DFT results

Calculations on MgAu8Al2 (space group C2/m) with HSEsol yield a calculated VBM–CBM gap of 0.00 eV.

With hybrid DFT (HSE06), we obtain for NiC4O4·6H2O (space group No. 14) a calculated VBM–CBM gap of 4.46 eV.